First-principles data

Formula	Symmetry	Method	Formation energy [eV atom⁻¹]	expt.
Li2PtBr5	P-1	r2SCAN+rVV10	-1.0	-
hexagonal C1 Mo2 N2 Ti1	P-6m2	DFT (r2SCAN)	-0.9	-
monoclinic Br2 Pd1	C2/m	r2SCAN+rVV10	-0.4	Br2 Pd1 (P21/c): formation enthalpy -103.4 kJ/mol (298 K)
monoclinic Ca1 Mn2 O6 Sr1	P21/m	r2SCAN+U	-2.5	-